Calculated properties

compound & symmetry & method & result \\
\hline
CuK2AsCl6 & Fm-3m & SevenNet-l3i5 (machine-learned potential) & volume of the unit cell 1019 Å³; number of formula units Z 4 \\
Ru3WSi2 & P4/mmm & PBEsol & volume of the conventional unit cell (6 atoms) 77.96 Å³ \\